Calculated properties

Mg2PtSi (P63/mmc) by DFT-r2SCAN → modulus of rigidity (G) 69 GPa, E-modulus 170 GPa
cubic Ni5PdSe8 (F-43m, No. 216) by DFT-r2SCAN → modulus of rigidity (G) 29.9 GPa, E-modulus 80.9 GPa, Poisson coefficient 0.35, density ρ 6.73 g/cc, B 92.2 GPa, universal anisotropy index A^U 0.06
orthorhombic Sc2CoCuSn2 (Pmc21, No. 26) by r2SCAN+rVV10 → modulus of rigidity (G) 47 GPa, E-modulus 120 GPa
cubic CaPt3O4 (Pm-3n, No. 223) by DFT-r2SCAN → modulus of rigidity (G) 59.2 GPa, E-modulus 162 GPa, Poisson coefficient 0.37, density ρ 11.7 g/cc, B 208 GPa, universal anisotropy index A^U 0.01
cubic calcium titanate by DFT-r2SCAN → modulus of rigidity (G) 117 GPa, E-modulus 292 GPa, Poisson coefficient 0.25, density ρ 3.95 g/cc, B 195 GPa, universal anisotropy index A^U 0.06 [experiment: CaTiO3 (Pnma): bulk modulus 176 GPa; CaTiO3 (perovskite, Pnma): shear modulus 104 GPa (isotropic aggregate), Poisson's ratio 0.25, density 4 g/cm³ (specific gravity)]
monoclinic Na2ZnGeO4 (Pc, No. 7) by DFT-r2SCAN → modulus of rigidity (G) 30 GPa, E-modulus 79 GPa
Nb2MnPd9 (P4/mmm) by DFT-r2SCAN → modulus of rigidity (G) 85.9 GPa, E-modulus 224 GPa, Poisson coefficient 0.31, density ρ 10.9 g/cc, B 192 GPa, universal anisotropy index A^U 0.40
monoclinic Zr3CS3 (P21/m, No. 11) by DFT-r2SCAN → modulus of rigidity (G) 67.6 GPa, E-modulus 163 GPa, Poisson coefficient 0.21, density ρ 4.94 g/cc, B 91.1 GPa, universal anisotropy index A^U 0.28
cubic K3Pt4Tl4 (I-43m, No. 217) by r2SCAN+rVV10 → modulus of rigidity (G) 21 GPa, E-modulus 57 GPa
orthorhombic LaRh3O6 (Cmcm, No. 63) by DFT-r2SCAN → modulus of rigidity (G) 56 GPa, E-modulus 148 GPa
tetragonal La4Si2O7Se3 (I41/amd, No. 141) by DFT-r2SCAN → modulus of rigidity (G) 47.0 GPa, E-modulus 123 GPa, Poisson coefficient 0.31, density ρ 5.71 g/cc, B 105 GPa, universal anisotropy index A^U 0.21 [experiment: density 5.753 g/cm³ (tetragonal, calculated from X-ray cell)]
tetragonal Co9Ge4B2 (I-42m, No. 121) by DFT-r2SCAN → modulus of rigidity (G) 93.8 GPa, E-modulus 244 GPa, Poisson coefficient 0.30, density ρ 8.73 g/cc, B 207 GPa, universal anisotropy index A^U 0.01